* chalcopyrite MgGeAs₂: r²SCANh conventional cell volume 391.7 Å³, number of atoms in the cell 16
* HfSi (Fm3̄m, no. 225): MACE-MPA-0 (machine-learned potential) conventional cell volume 152.0 Å³, number of atoms in the cell 8
* Li₂CaMgAsPO₈ (P3, no. 143): MACE-MPA-0 (machine-learned potential) conventional cell volume 158.3 Å³, number of atoms in the cell 14
* Ti₄PtAg (P4/mmm, no. 123): r²SCAN+SOC conventional cell volume 99.45 Å³, number of atoms in the cell 6
* VNbCSn (P6̄m2, no. 187): hybrid DFT (HSE06) conventional cell volume 115.1 Å³, number of formula units Z 2
* CuGa₃As₂Se₂ (P4̄m2, no. 115): PBEsol+D3(BJ) conventional cell volume (8 atoms) 174.0 Å³
* Hf₃Pb (Cmcm, no. 63): hybrid DFT (HSE06) conventional cell volume (Z = 4) 355.3 Å³
* calcite-type GaBO₃ (R3̄c, no. 167): MACE-MPA-0 (machine-learned potential) conventional cell volume (hexagonal axes) 269.0 Å³, number of formula units Z 6, volume per atom 8.968 Å³
* MnCrSeS (Cm, no. 8): r²SCAN+rVV10 conventional cell volume 145.8 Å³, number of atoms in the cell 8
* CuSO₄ (F4̄3m, no. 216): WC conventional cell volume (24 atoms) 489.0 Å³
* W₄Se₅Te₃ (Cm, no. 8): SevenNet-0+D3(BJ) (machine-learned potential) conventional cell volume 530.3 Å³, number of formula units Z 2
* Ti₂AgAu (Pmma, no. 51): DFT (r2SCAN) conventional cell volume (8 atoms) 134.4 Å³